DFT results

Calculations on orthorhombic Na2AgAs in Cmcm, no. 63 with r2SCAN+rVV10 yield a conventional cell volume of 356.5 Å³, a number of atoms in the cell of 16 and a volume per atom of 22.28 Å³.

Calculations on CuAu-ordered Ga2AsP in P-4m2, no. 115 with GFN1-xTB (tight binding) yield a cell volume V of 92.70 Å³ and a number of formula units Z of 1.